Computed values

Q: What does r2SCAN meta-GGA give for orthorhombic MnW5Nb6 (space group #71)?
A: The maximum local spin magnetic moment μ_spin within a sphere is 3.02 μ_B.

Q: What does PBEsol+DMFT at 600 K, paramagnetic give for monoclinic Nb5Sr4O15 (space group #12)?
A: The m*/m_band (DMFT) is 1.17, the γ_DMFT per f.u. is 16.0 mJ/(mol K²), the largest DMFT instantaneous on-site magnetic moment (z component) is 1.44 μ_B, the maximum persistent local magnetic moment along one axis in the paramagnetic state (DMFT) is 0.12 μ_B and the DMFT gap in the paramagnetic phase is 0.0 eV.

Q: What does r²SCAN with spin–orbit coupling give for Ca2MgBiN (space group P4/mmm) (remark: The undoped crystal's own electrons and holes change the coefficient by 10 μV/K or more up to 10²⁰ per cm³ at 300 K, up to 10²⁰ at 600 K and up to 10²⁰ at 900 K, and the second set's often at heavier doping and lower temperature too. Those values hang on the overlap, and on giving electrons and holes the same relaxation time. r2SCAN can close a real gap. HSE06 gives these bands no gap)?
A: The intrinsic Seebeck coefficient at 300 K is 21 uV/K, the intrinsic Seebeck coefficient at 600 K is 10 uV/K and the intrinsic Seebeck coefficient at 900 K is 1 uV/K.

Task: estimate the r2SCAN meta-GGA result for hexagonal Al4Zn2Sr3 (space group #187).
Answer: atomic volume 26.4 Å^3/atom